Simulation summary

formula; space group; system; functional; remark; result
VMgCsO4; P21/m, No. 11; -; r²SCAN; -; electron band mass 5.00 m₀
Al2In2N3As; Cm, No. 8; -; PET-MAD-S 1.6 (machine-learned potential); -; lowest q = 0 optical phonon frequency ν_opt (minus sign if imaginary) 87.33 1/cm
bixbyite La2O3; -; fluorine incorporated on the oxygen sublattice (F(O)), in the growth that favours it most; r2SCAN with HSE06 band edges; further charges may be stable; E_form (EF at midgap) -1.44 eV
Pb2EuCa; P4/mmm, No. 123; -; r²SCAN; -; E_f -0.7 eV atom⁻¹
MgNb3Se6; P6322; -; r²SCAN; -; "lightness (L*) 68; colour parameter a* 0.00; CIE b* -5; CIELAB chroma 5"
Zn2Rh2CoFeTa2; P-4m2, No. 115; -; r²SCAN; -; "Ta magnetic moment 0.10 Bohr magnetons; Fe magnetic moment -1.65 Bohr magnetons; Co magnetic moment 1.42 Bohr magnetons"
Ir5Nb; Cmmm, No. 65; -; GGA-PBEsol; -; volume 14 Å³ per atom
CuNi2Se4; Fd-3m; -; r²SCAN; -; "spontaneous magnetization 0.11 T; spin polarization P at the Fermi energy 68 %"
Ta2MgBa3S9; P-3m1, No. 164; -; GGA-PBEsol; -; E_f -1.5 eV atom⁻¹
AuNb5; Cmmm, No. 65; (100)-oriented surface, 4.6 Å film; LDA; -; DOS within ~0.2 eV of EF 1.183 states/eV per atom
FeTi4; I4/m, No. 87; +1.6% biaxial strain in the (001) plane, other dimensions held; r²SCAN; -; lowest q = 0 optical phonon frequency ν_opt (minus sign if imaginary) 77.57 1/cm
strontianite (SrCO3); -; -; HSE06; -; calculated bandgap energy 6.5 eV